Computed values

Crystal & Space group & Case & Theory & γ_surf [J m-2] \\
\hline
BeOs3Ti4 (111) & Im-3m, cubic & - & r2SCAN & 3.13 \\
Ta2CN (105) & I41/amd, tetragonal & - & r2SCAN & 1.92 \\
AlNiSc (103) & Imma, orthorhombic & NSP calculation & r2SCAN & 1.76 \\
Ca2CdSb2 & Pnma & (100) surface, 10.7 Å film & HSE06 & 0.41 \\